When orthorhombic perovskite LaO3Y is calculated with derived from the RPA on formation and cohesion (on r2SCAN's orbitals), the random-phase approximation (RPA) formation energy E_f normalized per O atom is -6.25 eV.